Calculated properties

Cu1 Te3 Th1 Tl1 (space group Pnma) (temperature: 300) was studied in Boltzmann equation in r2SCAN, where its Tr(κ_L)/3 (r2SCAN, T = 300 K) equals 0.58 W m-1 K-1, its lowest directional κ_L at 300 K (r2SCAN, phonon BTE) equals 0.51 W m-1 K-1, its ratio of largest to smallest principal lattice thermal conductivity at 300 K from the phonon Boltzmann equation at the r²SCAN level equals 1.29, its mean relative phonon linewidth at 300 K (BTE, r2SCAN) equals 6.01 % and its Wigner coherence term as a fraction of the total lattice thermal conductivity at 300 K (r2SCAN, Boltzmann transport) equals 23.43 %.